Ir2S3 (Pbcn), Ir migration by the vacancy mechanism, charge: 3, path: the easiest that leads in all three directions by r²SCAN on a learned potential's paths => activation energy for migration in all three dimensions 3.50 eV
Heusler GdCu₂In by r2SCAN meta-GGA => n(In 5s) per atom summed over filled states 1.2, mean energy of the filled indium 5s states measured from the Fermi level -5.96 eV, n(In 5p) per atom summed over filled states 2.6, mean energy of the filled indium 5p states measured from the Fermi level -2.44 eV
orthorhombic Mo₃GeSi₅ (Imm2, no. 44), (010)-oriented surface, 19.3 Å film by HSE06 hybrid DFT (remark: doubtful: it includes the strain energy of another functional's geometry) => surface energy per unit area 3.1 J/m2
tetragonal MgCdSi₂P₄ (I-4, no. 82) by MS-B86bl => volume per atom 21 Å³ per atom
MgNi4Al3 (P4/mmm) by r2SCAN meta-GGA => elastic constant C11 188 GPa, elastic constant C12 124 GPa, elastic constant C13 117 GPa, elastic constant C33 192 GPa, elastic constant C44 112 GPa, elastic constant C66 116 GPa
rhombohedral intermetallic Ca₂Rh₃Mg (R-3m, no. 166) by HSE06 hybrid DFT => volume per atom 18 Å³ per atom
orthorhombic tungsten iridium boride WIrB₄ (Pmma, no. 51) by r2SCAN meta-GGA => volume per atom 9 Å³ per atom
orthorhombic barium cadmium germanide BaCd₄Ge₂ (Cmmm, no. 65) by r2SCAN meta-GGA => shear modulus G 25 GPa, E 66 GPa